Calculated properties

r2SCAN meta-GGA gives Pt₂Ge in No. 129 an energy above hull of 112 meV/atom, a cohesive energy of 5.40 eV/atom, a states at Fermi level of 0.16 per eV per atom, an unenhanced Sommerfeld coefficient of 1.14 mJ/(mol K²), a density of 16.14 g/cm³ and a formation energy with spin-orbit coupling of -0.265 eV/atom. r²SCAN+rVV10 predicts that RbCuScSe₃ in No. 11 has an energy above hull of 20 meV/atom, a cohesive energy of 4.18 eV/atom, a states at Fermi level of 0.44 per eV per atom, an unenhanced Sommerfeld coefficient of 6.18 mJ/(mol K²) and a density of 4.61 g/cm³. r2SCAN meta-GGA gives NbMnSi in No. 189 an energy above hull of 11 meV/atom, a cohesive energy of 5.38 eV/atom, a states at Fermi level of 0.56 per eV per atom, an unenhanced Sommerfeld coefficient of 3.93 mJ/(mol K²) and a density of 6.78 g/cm³. r²SCAN+rVV10 predicts that Rb2Ag2VTe4 in C222 has an energy above hull of 36 meV/atom, a cohesive energy of 3.19 eV/atom, a states at Fermi level of 0.26 per eV per atom, an unenhanced Sommerfeld coefficient of 5.40 mJ/(mol K²), a density of 5.28 g/cm³ and a formation energy with spin-orbit coupling of -0.639 eV/atom. r2SCAN meta-GGA gives Pd₃CuAl₄ in No. 123 an energy above hull of 27 meV/atom, a cohesive energy of 4.55 eV/atom, a states at Fermi level of 0.26 per eV per atom, an unenhanced Sommerfeld coefficient of 4.96 mJ/(mol K²) and a density of 7.33 g/cm³. r2SCAN meta-GGA gives La₂Ir₄AuSn₃ in No. 115 an energy above hull of 77 meV/atom, a cohesive energy of 5.53 eV/atom, a states at Fermi level of 0.52 per eV per atom, an unenhanced Sommerfeld coefficient of 12.3 mJ/(mol K²), a density of 12.31 g/cm³ and a formation energy with spin-orbit coupling of -0.565 eV/atom. r2SCAN meta-GGA gives Hf2TiN in Immm an energy above hull of 60 meV/atom, a cohesive energy of 6.57 eV/atom, a states at Fermi level of 0.45 per eV per atom, an unenhanced Sommerfeld coefficient of 4.24 mJ/(mol K²), a density of 10.72 g/cm³ and a formation energy with spin-orbit coupling of -1.025 eV/atom. r2SCAN meta-GGA predicts that SrMo₂Si₂C in No. 123 has an energy above hull of 71 meV/atom, a cohesive energy of 5.31 eV/atom, a states at Fermi level of 0.41 per eV per atom, an unenhanced Sommerfeld coefficient of 5.76 mJ/(mol K²) and a density of 5.81 g/cm³. r2SCAN meta-GGA predicts that TaW₄Mo in No. 11 has an energy above hull of 2 meV/atom, a cohesive energy of 7.66 eV/atom, a states at Fermi level of 0.35 per eV per atom, an unenhanced Sommerfeld coefficient of 4.98 mJ/(mol K²), a density of 17.35 g/cm³ and a formation energy with spin-orbit coupling of -0.082 eV/atom. r2SCAN meta-GGA gives Zn3In5 in P-1 an energy above hull of 65 meV/atom, a cohesive energy of 2.00 eV/atom, a states at Fermi level of 0.34 per eV per atom, an unenhanced Sommerfeld coefficient of 6.48 mJ/(mol K²) and a density of 7.02 g/cm³. r2SCAN meta-GGA predicts that MgHf₂Pd₂ in No. 127 has an energy above hull of 36 meV/atom, a cohesive energy of 5.09 eV/atom, a states at Fermi level of 0.60 per eV per atom, an unenhanced Sommerfeld coefficient of 7.05 mJ/(mol K²), a density of 10.42 g/cm³ and a formation energy with spin-orbit coupling of -0.565 eV/atom. r2SCAN meta-GGA gives BaRh₂ in No. 227 an energy above hull of 42 meV/atom, a cohesive energy of 4.46 eV/atom, a states at Fermi level of 0.80 per eV per atom, an unenhanced Sommerfeld coefficient of 5.70 mJ/(mol K²) and a density of 9.39 g/cm³. r2SCAN meta-GGA predicts that CaMg₃Al₂ in No. 12 has an energy above hull of 100 meV/atom, a cohesive energy of 2.48 eV/atom, a states at Fermi level of 0.39 per eV per atom, an unenhanced Sommerfeld coefficient of 5.46 mJ/(mol K²) and a density of 2.01 g/cm³. r2SCAN meta-GGA predicts that YMgPd₂In₄ in No. 38 has an energy above hull of 29 meV/atom, a cohesive energy of 3.55 eV/atom, a states at Fermi level of 0.36 per eV per atom, an unenhanced Sommerfeld coefficient of 6.80 mJ/(mol K²) and a density of 7.60 g/cm³. r²SCAN+rVV10 predicts that Ba₂AuSe in No. 63 has an energy above hull of 56 meV/atom, a cohesive energy of 4.26 eV/atom, a states at Fermi level of 0.66 per eV per atom, an unenhanced Sommerfeld coefficient of 6.20 mJ/(mol K²), a density of 6.56 g/cm³ and a formation energy with spin-orbit coupling of -1.518 eV/atom. r2SCAN meta-GGA predicts that LaZnSi in I-4m2 has an energy above hull of 28 meV/atom, a cohesive energy of 4.05 eV/atom, a states at Fermi level of 0.45 per eV per atom, an unenhanced Sommerfeld coefficient of 3.18 mJ/(mol K²) and a density of 5.75 g/cm³. r2SCAN meta-GGA gives LaY₃Au₂ in No. 26 an energy above hull of 19 meV/atom, a cohesive energy of 4.53 eV/atom, a states at Fermi level of 0.92 per eV per atom, an unenhanced Sommerfeld coefficient of 13.02 mJ/(mol K²), a density of 8.07 g/cm³ and a formation energy with spin-orbit coupling of -0.706 eV/atom. r2SCAN meta-GGA gives GdNiBC in P4/nmm an energy above hull of 0.0 meV/atom, a cohesive energy of 6.16 eV/atom, a states at Fermi level of 0.19 per eV per atom, an unenhanced Sommerfeld coefficient of 1.76 mJ/(mol K²) and a density of 8.05 g/cm³. r2SCAN meta-GGA predicts that Pd₉Cu₂Bi in No. 123 has an energy above hull of 33 meV/atom, a cohesive energy of 4.02 eV/atom, a states at Fermi level of 0.85 per eV per atom, an unenhanced Sommerfeld coefficient of 24.0 mJ/(mol K²), a density of 11.8 g/cm³ and a formation energy with spin-orbit coupling of -0.089 eV/atom. r²SCAN+rVV10 predicts that In₄Sb₃As in No. 215 has an energy above hull of 15 meV/atom, a cohesive energy of 2.98 eV/atom, a states at Fermi level of 0.002 per eV per atom, an unenhanced Sommerfeld coefficient of 0.032 mJ/(mol K²), a density of 5.66 g/cm³ and a formation energy with spin-orbit coupling of -0.228 eV/atom. r2SCAN meta-GGA predicts that LaYMgAg in No. 216 has an energy above hull of 94 meV/atom, a cohesive energy of 3.29 eV/atom, a states at Fermi level of 1.03 per eV per atom, an unenhanced Sommerfeld coefficient of 9.68 mJ/(mol K²) and a density of 5.39 g/cm³. r2SCAN meta-GGA predicts that VCoNi₂ in No. 119 has an energy above hull of 38 meV/atom, a cohesive energy of 4.81 eV/atom, a states at Fermi level of 0.69 per eV per atom, an unenhanced Sommerfeld coefficient of 6.48 mJ/(mol K²) and a density of 8.58 g/cm³. r2SCAN meta-GGA predicts that Zr₆TaRh₅ in No. 71 has an energy above hull of 75 meV/atom, a cohesive energy of 6.43 eV/atom, a states at Fermi level of 0.76 per eV per atom, an unenhanced Sommerfeld coefficient of 21.6 mJ/(mol K²), a density of 9.58 g/cm³ and a formation energy with spin-orbit coupling of -0.652 eV/atom. r2SCAN meta-GGA gives SrIn₂Sn₂ in No. 164 an energy above hull of 8 meV/atom, a cohesive energy of 3.00 eV/atom, a states at Fermi level of 0.19 per eV per atom, an unenhanced Sommerfeld coefficient of 2.20 mJ/(mol K²), a density of 5.82 g/cm³ and a formation energy with spin-orbit coupling of -0.384 eV/atom. r2SCAN meta-GGA predicts that NiRh₉Pt₂ in No. 123 has an energy above hull of 33 meV/atom, a cohesive energy of 5.41 eV/atom, a states at Fermi level of 1.22 per eV per atom, an unenhanced Sommerfeld coefficient of 34.3 mJ/(mol K²), a density of 13.79 g/cm³ and a formation energy with spin-orbit coupling of -0.002 eV/atom. r²SCAN+rVV10 predicts that InSb₂Te₄ in No. 166 has an energy above hull of 37 meV/atom, a cohesive energy of 2.80 eV/atom, a states at Fermi level of 0.45 per eV per atom, an unenhanced Sommerfeld coefficient of 7.35 mJ/(mol K²), a density of 6.49 g/cm³ and a formation energy with spin-orbit coupling of -0.184 eV/atom. r2SCAN meta-GGA predicts that Ti₄CoIn₃ in No. 123 has an energy above hull of 47 meV/atom, a cohesive energy of 4.08 eV/atom, a states at Fermi level of 0.75 per eV per atom, an unenhanced Sommerfeld coefficient of 14.08 mJ/(mol K²) and a density of 7.01 g/cm³. r2SCAN meta-GGA gives Ti₁₂Sn₃Sb in No. 47 an energy above hull of 2 meV/atom, a cohesive energy of 4.65 eV/atom, a states at Fermi level of 0.79 per eV per atom, an unenhanced Sommerfeld coefficient of 29.8 mJ/(mol K²), a density of 6.00 g/cm³ and a formation energy with spin-orbit coupling of -0.366 eV/atom. r2SCAN meta-GGA gives CaScPt2 in P4/mmm an energy above hull of 0.0 meV/atom, a cohesive energy of 5.52 eV/atom, a states at Fermi level of 0.44 per eV per atom, an unenhanced Sommerfeld coefficient of 4.16 mJ/(mol K²), a density of 10.22 g/cm³ and a formation energy with spin-orbit coupling of -1.113 eV/atom. r²SCAN+rVV10 gives ZrAt2Br in Cmcm an energy above hull of 7 meV/atom, a states at Fermi level of 0.25 per eV per atom, an unenhanced Sommerfeld coefficient of 2.36 mJ/(mol K²), a density of 6.51 g/cm³ and a formation energy with spin-orbit coupling of -0.985 eV/atom. r2SCAN meta-GGA gives PtCu₂Au in No. 123 an energy above hull of 0.0 meV/atom, a cohesive energy of 4.36 eV/atom, a states at Fermi level of 0.32 per eV per atom, an unenhanced Sommerfeld coefficient of 2.96 mJ/(mol K²), a density of 15.44 g/cm³ and a formation energy with spin-orbit coupling of -0.130 eV/atom. r²SCAN+rVV10 gives Ba₄AgAl in No. 123 an energy above hull of 35 meV/atom, a cohesive energy of 2.77 eV/atom, a states at Fermi level of 0.73 per eV per atom, an unenhanced Sommerfeld coefficient of 10.38 mJ/(mol K²) and a density of 4.32 g/cm³.